Calculated properties

Q: What does r2SCAN with HSE06 band edges give for a Si self-interstitial in Ca6K2Si4O15 [P2/c] (under the most favorable growth conditions for the defect)?
A: The energy of defect formation with the Fermi level at the gap centre is 3.53 eV.

Task: estimate the r2SCAN result for Sn9Al4Ba7 [Fmm2].
Answer: bulk resistivity times mean free path along the axis where the product is largest 127 ×10⁻¹⁶ Ω m²

Task: estimate the r2SCAN result for PdYb3 [Pnma].
Answer: formation enthalpy -0.52 eV/atom

Q: What does r2SCAN give for NiPtCoMn [Pmmm] ((001) in-plane biaxial strain of +0.75%)?
A: The lowest ω_opt(Γ) (< 0 if imaginary) is 151.1 cm-1.

Q: What does r2SCAN give for ZnSr2TeS5 [Cmc2_1] (remark: has imaginary modes; without LO-TO splitting)?
A: The highest phonon wavenumber at q = 0 (without LO–TO splitting) is 338 cm-1.

Q: What does r2SCAN give for GaLiRbF6 [Imma]?
A: The cell volume per atom is 13.9 A^3/atom.

Task: estimate the r2SCAN+U result for MoSiP3O11 [R-3c].
Answer: vib. free energy (50 K) 102 meV/atom, vib. free energy (100 K) 100 meV/atom, vib. free energy (200 K) 94 meV/atom, vib. free energy (298 K) 81 meV/atom, vib. free energy (600 K) 14 meV/atom and vib. free energy (1000 K) -125 meV/atom

Q: What does r2SCAN give for ordered IrSn0.5Si0.5 [Pmmn]?
A: The bulk resistivity times mean free path along the axis where the product is largest is 24.8 ×10⁻¹⁶ Ω m².

Q: What does r2SCAN give for Cs2AlF5 [Pmn21]?
A: The incompressibility is 25 GPa.

Q: What does r2SCAN+rVV10 give for non-crystalline silicon aluminum oxynitride (Al/(Si+Al) = 0.11, N/(N+O) = 0.56) (remark: a learned potential made the glass; this method failed its lab check; its conductivities tend to be low)?
A: The κ at 300 K in the Allen-Feldman model is 1.23 W/mK and the thermal diffusivity (300 K) is 0.608 mm²/s.

Q: What does r2SCAN+U+rVV10 give for CoTl2Cl4 [P2_1/m]?
A: The convex hull distance ΔE_hull is 17 meV/atom, the ρ_calc is 5.20 g/cm^3 and the formation enthalpy with spin-orbit coupling is -1.058 eV/atom.

Task: estimate the r2SCAN+rVV10 result for Fd-3m YNi2(100) on P63/mmc MnAs(10-11).
Answer: work of separation W_sep 2.72 J/m², shortest interatomic distance across the interface 2.31 Å and work function difference (YNi2 minus MnAs) 0.460 eV

Task: estimate the r2SCAN result for CaAl2SiN4 [Pmn21] (at 600 K).
Answer: cubic-to-harmonic force ratio in percent at classical thermal displacements 18, percentage contribution of four-phonon processes to the scattering of heat-carrying phonons 5 and Wigner coherence term as a percentage of total κL 4

Task: estimate the rVV10 result for a sheet of HfPt2S3Se3 [Cm] (2 layers).
Answer: energy of cleavage 0.45 J/m²

Task: estimate the r2SCAN+rVV10 shifted to the HSE06 gap result for C26H18Cl6FeN10S2 [P-1].
Answer: refractive index for 589 nm light polarised at an angle of 34° to the b-axis 1.79, refractive index n for 589 nm light polarised at 36° to the c axis 2.06 and real part of the refractive index at 589 nm with the electric field 52° off the a axis 2.18

Q: What does HSE06 give for a pair made of a substitutional F impurity at the O site and a substitutional Ge impurity at the La site in A-type La2O3?
A: The metastable charge-state transition level (2+/+) referenced to the VBM is 3.95 eV, the metastable charge-state transition level (2+/+) under the CBM is 1.36 eV, the metastable charge-state transition level (+/0) referenced to the VBM is 2.70 eV, the metastable charge-state transition level (+/0) under the CBM is 2.60 eV, the metastable charge-state transition level (0/-) referenced to the VBM is 4.74 eV and the metastable charge-state transition level (0/-) under the CBM is 0.57 eV.